{"compound": "As1 Pd1 Sc1", "space_group": "F-43m, No. 216", "method": "HSE06", "computed band gap [eV]": 0.76}